1. platinum monogermanide (PtGe) (F-43m): DFT-PBEsol volume of the unit cell 170.9 Å³, number of atoms in the cell 8, volume per atom 21.36 Å³
2. PdPtSi (P4/nmm): MACE-MPA-0 (machine-learned potential) conventional cell volume (Z = 2) 91.85 Å³
3. Ga3AlBN5 (R3m): PET-OMat-S (machine-learned potential) cell volume V (hexagonal axes, 30 atoms) 311.9 Å³, volume per atom 10.40 Å³
4. BaSn2TeSe2 (P-3m1): r2SCAN+rVV10 conventional cell volume (Z = 1) 190.3 Å³